First-principles data

formula, space group, system, functional, cell efficiency in sunlight [%], open-circuit voltage in sunlight [V], short-circuit current per watt in sunlight [mA/W], fill factor in sunlight [%]
monoclinic In3Te4Br, C2, "light: sun, lifetime: 1, gap: HSE06, bands: semilocal", "a photovoltaic cell's simulation (drift-diffusion, with HSE06's gap and AMSET on r2SCAN's bands)", 18.2, 0.78, 299, 78